Task: estimate the r2SCAN result for the ZnBa2TeO6(100) surface [No. 225] (outermost layer ZnTeO4, subsurface O, from the bulk band edges).
Answer: surface electron affinity 5.2 eV